When tetragonal SnSi<sub>2</sub> [I4<sub>1</sub>/amd] is calculated with r2SCAN, the conventional cell volume (Z = 4) is 239.1 Å³.